Computed values

- MnSr₂SbO₆ (I4/m): r2SCAN+U+rVV10 conventional cell volume (20 atoms) 247.4 Å³